| formula | space group | method | result |
|---|---|---|---|
| tetragonal IrSr2O4 | I4/mmm | DFT (r2SCAN) | conventional cell volume (14 atoms) 193.8 Å³ |
| orthorhombic Rh2Zr2ZnMg | Imma | DFT-PBEsol | conventional cell volume 400.5 Å³; number of formula units Z 4 |